First-principles data

We ran r2SCAN+rVV10, harmonic on orthorhombic FrBHBr3 [Pnma] and found that its ω_upper/ω_lower of the lowest phonon gap (r2SCAN, 1 if none) is 1.8, its zero-point energy (r2SCAN) is 72.7 meV/atom and its r²SCAN-calculated S_vib at 298 K is 238.2 J/(mol K).
When cubic OsV13Sb2 [Fm-3] is calculated with a learned potential, quasi-harmonic to first order, at constant pressure, on a structure that the potential relaxed and DFT didn't, the heat capacity at constant pressure at 300 K by a learned potential is 370 J/(mol K).
When L12 Ni3Ge is calculated with PBEsol, the lowest ω_opt(Γ) (< 0 if imaginary) is 171.9 1/cm, the mean linear thermal expansivity at 300 K is 11.73 10⁻⁶/K, the Grüneisen γ(300 K) is 2.156, the Cp (300 K) is 95.76 J/(mol K) and the entropy at 298.15 K is 115.80 J/(mol K).
Experiment gives SnTe (Fm-3m) a standard entropy of 98.7 J/(mol K) (298 K). Experiment gives SnTe (NaCl type, Fm-3m) a heat capacity of 12 cal/(mol K) (300 K). Experiment gives SnTe (cubic, Fm-3m) a linear thermal expansion coefficient of 21 10⁻⁶/K (270 K). When SnTe [R3m] is calculated with PET-OMAD-S (machine-learned potential), the mean linear thermal expansivity at 300 K is 14.63 10⁻⁶/K, the linear thermal expansion coefficient perpendicular to the c axis at 300 K is 13.87 10⁻⁶/K, the linear thermal expansivity along c at 300 K is 16.15 10⁻⁶/K, the Grüneisen γ(300 K) is 1.445, the Cp (300 K) is 50.14 J/(mol K) and the entropy at 298.15 K is 99.92 J/(mol K).
We ran PET-OMAD-S (machine-learned potential) on trigonal Mg2BaP2 [P-3m1] and found that its entropy at 298.15 K is 148.10 J/(mol K).
When TiSnS4 [I-4] is calculated with PBEsol, the lowest ω_opt(Γ) (< 0 if imaginary) is 72.94 1/cm, the mean linear thermal expansivity at 300 K is 19.68 10⁻⁶/K, the Grüneisen γ(300 K) is 0.531, the Cp (300 K) is 135.06 J/(mol K) and the entropy at 298.15 K is 201.36 J/(mol K).
In experiments on PbSe (Fm-3m), the heat capacity is 50.2 J/(mol K) (cubic, 298 K) and the standard entropy is 102.5 J/(mol K) (clausthalite, 298.15 K). We ran PBEsol on clausthalite (PbSe) and found that its Cp (300 K) is 51.06 J/(mol K) and its entropy at 298.15 K is 101.56 J/(mol K).
When tetragonal GaZn2Rh5B2 [P4/mbm] is calculated with a learned potential, quasi-harmonic to first order, at constant pressure, on a structure that the potential relaxed and DFT didn't, the heat capacity at constant pressure at 300 K by a learned potential is 225 J/(mol K).